At the r2SCAN level, Ba5Cu in Cm, #8 shows a saturation magnetisation μ_0M_s of 0.028 T and a spin polarization P at the Fermi energy of 21 %.

According to r2SCAN, SrHg3Ga in I4mm has an atomic volume of 25.6 Å^3/atom.

At the BEEF-vdW, on RPBE's structures level, the HfMoN(001) surface in P4/nmm, #129 (slab: large) shows a H adsorption energy (BEEF-vdW) of 0.436 eV.

At the GFN1-xTB (tight binding) level, TiO2(B) in C2/m (+1% uniaxial strain along [001]) shows an energy difference ΔE with respect to the unstrained lattice of 0.639 meV atom⁻¹ and a σ (uniaxial, tension positive) of 1.871 GPa.